crystal & symmetry & method & result \\
\hline
rhombohedral Bi$_2$IrLiO$_6$ & R3 & MACE-MPA-0 (machine-learned potential) & unit-cell volume (hexagonal axes, 30 atoms) 397.6 Å³ \\
tetragonal ordered MgSn$_{0.5}$Si$_{0.5}$N$_2$ & I-4 & PET-OMat-S+D3(BJ) (machine-learned potential) & unit-cell volume 195.3 Å³; number of atoms in the cell 16 \\